DFT results

Formula	Space group	System	Functional	Result
ScBe₂C₂	P3̄m1, no. 164	at: M	r²SCAN, harmonic	ω_upper/ω_lower of the lowest phonon gap (r2SCAN, 1 if none) 1; r2SCAN ZPE 89.6 meV/atom; r²SCAN-calculated S_vib at 298 K 53.0 J/(mol K); r2SCAN minimum phonon frequency at M (imaginary modes shown as negative) 250 1/cm
AgSeF₆	P312, no. 149	-	r²SCAN	energy above the convex hull 86 meV/atom; cohesive energy of the solid 2.87 eV/atom; total DOS at the Fermi energy 0.27 per eV per atom; unrenormalised electronic heat capacity coefficient 5.04 mJ/(mol K²); theoretical density 4.22 g/cm3
NiAgAl₂	Fm3̄m, no. 225	-	PBEsol+DMFT	electronic specific heat coefficient Cel/T 2.316 mJ/(mol K²)
Sr₆FeIr₂O₁₂	C2/m, no. 12	-	r²SCAN	energy above the convex hull 0.0 meV/atom; cohesive energy of the solid 5.36 eV/atom; total DOS at the Fermi energy 0.07 per eV per atom; unrenormalised electronic heat capacity coefficient 3.6 mJ/(mol K²); theoretical density 6.65 g/cm3; heat of formation with spin-orbit effects included -2.333 eV/atom